Computed values

Task: estimate the r2SCAN meta-GGA result for cubic VCrAl<sub>2</sub> (Fm-3m, no. 225).
Answer: unit-cell volume 234.2 Å³, number of formula units Z 4 and volume per atom 14.64 Å³

Task: estimate the r2SCAN meta-GGA result for cubic Pb<sub>2</sub>AlTaO<sub>6</sub> (Fm-3m, no. 225).
Answer: unit-cell volume 483.7 Å³, number of formula units Z 4 and volume per atom 12.09 Å³

Task: estimate the HSE06 hybrid DFT result for MgGe2S2Se (Immm).
Answer: unit-cell volume 239.7 Å³ and number of atoms in the cell 12

Q: What does DFT (PBEsol) give for TaN (P63mc)?
A: The unit-cell volume is 51.21 Å³ and the number of atoms in the cell is 4.

Task: estimate the DFT (PBEsol) result for ZrO2 (I4/m).
Answer: unit-cell volume 340.6 Å³ and number of atoms in the cell 24

Q: What does r2SCAN+rVV10 give for monoclinic Bi<sub>3</sub>InSe<sub>6</sub> (P2<sub>1</sub>/m, no. 11)?
A: The unit-cell volume (Z = 2) is 569.0 Å³.

Q: What does r2SCAN meta-GGA give for rhombohedral ZrNb<sub>3</sub>C<sub>4</sub> (R-3m, no. 166)?
A: The unit-cell volume (hexagonal axes, Z = 3) is 279.8 Å³.

Q: What does r2SCAN+rVV10 give for orthorhombic C<sub>8</sub>H<sub>12</sub>CoN<sub>2</sub>O<sub>4</sub>S (Pmc2<sub>1</sub>, no. 26)?
A: The unit-cell volume (56 atoms) is 495.6 Å³.

Q: What does r2SCAN meta-GGA give for Ag7ZrF15 (Cm)?
A: The unit-cell volume (46 atoms) is 661.0 Å³ and the volume per atom is 14.37 Å³.

Q: What does r2SCAN meta-GGA give for Y6Co6Ni16Zn (Fm-3m)?
A: The unit-cell volume (116 atoms) is 1636 Å³.

Q: What does r2SCAN meta-GGA give for tetragonal Li<sub>2</sub>Ca (I4/mmm, no. 139)?
A: The unit-cell volume is 170.5 Å³ and the number of atoms in the cell is 6.

Task: estimate the rev-vdW-DF2 result for Fe2CoGa (F-43m).
Answer: unit-cell volume (Z = 4) 183.7 Å³ and volume per atom 11.48 Å³